DFT results

Q: What does r²SCAN, initial state alone give for AgS [P32] (element: S)?
A: The average S 2p3/2 binding energy in the initial-state approximation is 161.83 eV and the largest initial-state S 2p3/2 core-level shift between any two sites is 1.74 eV.